{"compound": "Ca4Te2SeS", "space_group": "P2/m", "method": "r2SCAN+rVV10", "rms displacement along one axis at 298 K (Ca) [Å]": 0.100, "rms displacement along one axis at 298 K (Te) [Å]": 0.093, "rms displacement along one axis at 298 K (Se) [Å]": 0.092, "rms displacement along one axis at 298 K (S) [Å]": 0.096}
{"compound": "K3Tl3SnO8", "space_group": "R-3m", "method": "r²SCAN", "rms displacement along one axis at 298 K (K) [Å]": 0.123, "rms displacement along one axis at 298 K (Tl) [Å]": 0.083, "rms displacement along one axis at 298 K (Sn) [Å]": 0.072, "rms displacement along one axis at 298 K (O) [Å]": 0.090}
{"compound": "Ba2Sc2(B2O5)(BO3)2", "space_group": "C2/c", "method": "r²SCAN", "rms displacement along one axis at 298 K (Ba) [Å]": 0.099, "rms displacement along one axis at 298 K (Sc) [Å]": 0.078, "rms displacement along one axis at 298 K (B) [Å]": 0.081, "rms displacement along one axis at 298 K (O) [Å]": 0.105}
{"compound": "Sc3SbTe3", "space_group": "I4132", "method": "r2SCAN+rVV10", "rms displacement along one axis at 298 K (Sc) [Å]": 0.098, "rms displacement along one axis at 298 K (Sb) [Å]": 0.084, "rms displacement along one axis at 298 K (Te) [Å]": 0.097}
{"compound": "Al2Si4O10(O2)", "space_group": "P-1", "method": "r2SCAN+rVV10", "rms displacement along one axis at 298 K (Al) [Å]": 0.071, "rms displacement along one axis at 298 K (Si) [Å]": 0.069, "rms displacement along one axis at 298 K (O) [Å]": 0.087}
{"compound": "CuCrP2Se6", "space_group": "C2", "method": "r2SCAN+rVV10", "remark": "At 298 K the displacement of Cu is too large for harmonic theory to hold", "rms displacement along one axis at 298 K (Cu) [Å]": 0.407, "rms displacement along one axis at 298 K (Cr) [Å]": 0.100, "rms displacement along one axis at 298 K (P) [Å]": 0.102, "rms displacement along one axis at 298 K (Se) [Å]": 0.118}
{"compound": "K2LiCoH6", "space_group": "P-3m1", "method": "r²SCAN", "rms displacement along one axis at 298 K (K) [Å]": 0.149, "rms displacement along one axis at 298 K (Li) [Å]": 0.138, "rms displacement along one axis at 298 K (Co) [Å]": 0.112, "rms displacement along one axis at 298 K (H) [Å]": 0.175}
{"compound": "SrTm2O4", "space_group": "Pnma", "method": "r²SCAN", "rms displacement along one axis at 298 K (Sr) [Å]": 0.076, "rms displacement along one axis at 298 K (Tm) [Å]": 0.061, "rms displacement along one axis at 298 K (O) [Å]": 0.076}
{"compound": "MgCdS2", "space_group": "Pna21", "method": "r²SCAN", "rms displacement along one axis at 298 K (Mg) [Å]": 0.117, "rms displacement along one axis at 298 K (Cd) [Å]": 0.127, "rms displacement along one axis at 298 K (S) [Å]": 0.112}
{"compound": "Rb3InS3", "space_group": "C2/m", "method": "r2SCAN+rVV10", "rms displacement along one axis at 298 K (Rb) [Å]": 0.174, "rms displacement along one axis at 298 K (In) [Å]": 0.132, "rms displacement along one axis at 298 K (S) [Å]": 0.158}
{"compound": "scheelite SrWO4", "space_group": "I41/a", "method": "r²SCAN", "rms displacement along one axis at 298 K (Sr) [Å]": 0.085, "rms displacement along one axis at 298 K (W) [Å]": 0.079, "rms displacement along one axis at 298 K (O) [Å]": 0.103}
{"compound": "Ba5Sb2O2", "space_group": "P4/mmm", "method": "r2SCAN+rVV10", "rms displacement along one axis at 298 K (Ba) [Å]": 0.131, "rms displacement along one axis at 298 K (Sb) [Å]": 0.118, "rms displacement along one axis at 298 K (O) [Å]": 0.116}
{"compound": "CdGaON", "space_group": "Pca21", "method": "r²SCAN", "rms displacement along one axis at 298 K (Cd) [Å]": 0.091, "rms displacement along one axis at 298 K (Ga) [Å]": 0.067, "rms displacement along one axis at 298 K (O) [Å]": 0.088, "rms displacement along one axis at 298 K (N) [Å]": 0.073}
{"compound": "YO", "space_group": "R-3m", "method": "r²SCAN", "rms displacement along one axis at 298 K (Y) [Å]": 0.074, "rms displacement along one axis at 298 K (O) [Å]": 0.081}
{"compound": "K3Mo2O7Br", "space_group": "P63/mmc", "method": "r²SCAN", "rms displacement along one axis at 298 K (K) [Å]": 0.170, "rms displacement along one axis at 298 K (Mo) [Å]": 0.118, "rms displacement along one axis at 298 K (O) [Å]": 0.179, "rms displacement along one axis at 298 K (Br) [Å]": 0.183}
{"compound": "NbGe", "space_group": "P213", "method": "r²SCAN", "rms displacement along one axis at 298 K (Nb) [Å]": 0.063, "rms displacement along one axis at 298 K (Ge) [Å]": 0.075}